- La3CuPbS7 in P63: M05-2X calculated E_g^dir 4.228 eV
- RbAuSe in Cmcm: r²SCAN maximum zone-centre vibrational frequency of the computational cell 229.6 cm^-1
- tetragonal InNi6Ti in P4/mmm: r²SCAN calculated band gap 0.0 eV
- hexagonal ZnBaGe in P63/mmc, conduction-band electrons: r2SCAN + spin-orbit coupling (remark: The undoped crystal's own electrons and holes change the coefficient by 10 μV/K or more up to 10²¹ per cm³ at 300 K, up to 10²¹ at 600 K and up to 10²¹ at 900 K, and the second set's often at heavier doping and lower temperature too. Those values hang on the overlap, and on giving electrons and holes the same relaxation time. r2SCAN can close a real gap. HSE06 gives these bands no gap) maximum S²σ/τ at 300 K 0.29 ×10¹⁰ W/(m K² s), maximum S²σ/τ at 600 K 1.2 ×10¹⁰ W/(m K² s), maximum S²σ/τ at 900 K 2.5 ×10¹⁰ W/(m K² s)
- Hg2CdTe3 in Cc: r2SCAN + spin-orbit coupling (remark: The undoped crystal's own electrons and holes change the coefficient by 10 μV/K or more up to 10¹⁹ per cm³ at 300 K, up to 10¹⁹ at 600 K and up to 10²⁰ at 900 K, and the second set's often at heavier doping and lower temperature too. Those values, of which some even have their sign reversed, hang on the gap, and on giving electrons and holes the same relaxation time. r2SCAN can close a real gap. HSE06 gives these bands a gap of 0.18 eV) intrinsic S at T = 300 K along the principal axis with the smallest σ -67 uV/K, intrinsic S at T = 600 K along the principal axis with the smallest σ -64 uV/K, intrinsic S at T = 900 K along the principal axis with the smallest σ -58 uV/K
- tetragonal Mg4Sc in I4/m: r²SCAN ΔH_f 0.0 eV/atom
- rhombohedral ordered W0.5Mo0.5O3 in R3m: r²SCAN hole effective mass m_h* in the (001) plane 1.9 mₑ, c-axis hole effective mass 2.1 mₑ
- (101)-oriented tetragonal PtLa2O2 surface in I4/mmm, top layer La, then O, from the bulk band edges: r²SCAN conduction band minimum below the vacuum level 1.4 eV
- La5Sc4Ge4 in I4/m: r²SCAN mean La Bader volume 27.9 Å³, mean Sc Bader volume 16.7 Å³, mean Ge Bader volume 35.3 Å³
- orthorhombic Ag3Sr2 in Immm: r²SCAN interband contribution to ε_2 at 3 eV 3.6, interband contribution to ε_2 at 5 eV 3.0
- rhombohedral potassium metaantimonate in R-3, at 300 K: r²SCAN a-axis lattice thermal conductivity of a single 100 nm grain 5.3 W/(m K), intragrain lattice thermal conductivity along b for a grain size of 100 nm 5.3 W/(m K), lattice thermal conductivity κ_L of an individual 100 nm crystallite along the c axis 1.8 W/(m K)
- monoclinic Pt2Y5O12 in C2/m: r²SCAN DOS(E_F) (with SOC) 0.42 per eV per atom, E_coh with spin-orbit coupling 6.22 eV/atom
- Cu in Pt at 650 K: r²SCAN intergranular segregation free energy 0.100 eV, most negative segregation energy -0.037 eV, volume change per solute atom -3.27 Å³
- Hf4SnC2Bi in P-6m2: r²SCAN reflectance at 450 nm 48 %, reflectance at 550 nm 48 %, reflectance at 633 nm 52 %, reflectance at 650 nm 53 %
- monoclinic Ga2LiSbO6 in C2/c, Mössbauer signal from 121Sb nuclei: r²SCAN isomeric shift of Sb referred to InSb 8.31 mm/s, e²qQ for Sb 4.85 mm/s, zz component of the Sb electric-field-gradient tensor in its principal axis system -11.1 ×10²¹ V/m², Sb quadrupolar asymmetry parameter η_Q 0.39
- BiOBr monolayer contacted by TaSe2: r2SCAN+rVV10 with HSE06 band edges (remark: this method failed a lab check: a barrier's change between two contacts, against spectra) p-type Schottky barrier height 2.393 eV
- Ga4GeAs2Te in I-42m: Boltzmann equation in r2SCAN+rVV10 fractional contribution of intermode tunnelling to κ_ph at T = 300 K from the phonon Boltzmann equation in r2SCAN 0.72 %, maximum-to-minimum directional phonon thermal conductivity ratio at 300 K from vdW-corrected r²SCAN 1.14, vdW-corrected r2SCAN phonon thermal conductivity κ_ph in the direction of poorest heat conduction at 300 K 15.34 W/(m K), average frequency-normalised phonon broadening at 300 K from r2SCAN including dispersion interactions 0.7 %, directionally averaged lattice thermal conductivity κ_L at 300 K from the r2SCAN phonon BTE 16.73 W/(m K)
- P-3m1 Sb2Te(0001) on R-3m Bi2Te2Se(0001): r2SCAN+rVV10 shortest distance across the interface 3.63 Å, dipole potential step across the interface -0.106 eV
- tetragonal Fe4Nb5Si4 in I4/m: r²SCAN mean Nb Bader volume 15.0 Å³, mean Fe Bader volume 12.0 Å³, mean Si Bader volume 16.1 Å³
- tetragonal Hf4Ba5O13 in I4/mmm, +2% uniaxial strain along [001]: r²SCAN conduction-band effective mass 0.86 mₑ
- monoclinic Sn2Ag7Mg2 in C2/m: r²SCAN product of resistivity and electron mean free path along the least favourable axis 20.4 ×10⁻¹⁶ Ω m²
- orthorhombic Ga2InN3 in Cmc21, at 300 K: r²SCAN cubic-to-harmonic force ratio in percent at classical thermal displacements 15, four-phonon share of heat-carrying phonon scattering in per cent 4, 100 × κ_C/(κ_P + κ_C) 0.00
- monoclinic Cd2BiRb3O6 in C2/m: HSE06 calculated band gap 2.5 eV
- monoclinic IrAgCl2F4 in C2/m: HSE06 size of the largest magnetic moment inside any iridium atomic sphere 0.89 μ_B, size of the largest magnetic moment inside any fluorine atomic sphere 0.10 μ_B, size of the largest magnetic moment inside any chlorine atomic sphere 0.10 μ_B